Computed values

Compound  Space group  Method  Vibrational entropy (50 K) [J/(mol K)]  Vibrational entropy (100 K) [J/(mol K)]  Vibrational entropy (200 K) [J/(mol K)]  Vibrational entropy (298 K) [J/(mol K)]  Vibrational entropy (600 K) [J/(mol K)]  Vibrational entropy (1000 K) [J/(mol K)]
Cs2MnSnTe4 (cesium manganese tin telluride)  Fddd  r2SCAN+rVV10  108.0  210.4  336.0  413.6  551.2  652.8
CaPdIrO6 (calcium palladium iridium oxide)  P-31c  r2SCAN  11.7  40.5  106.2  164.7  297.9  406.8
Y3RuO6 (yttrium ruthenium oxide)  R-3  r2SCAN  8  41  123  195  349  471
intermetallic Ta2Ru3Sn2  R3m  r2SCAN  16.8  69.3  163.1  226.8  345.1  433.3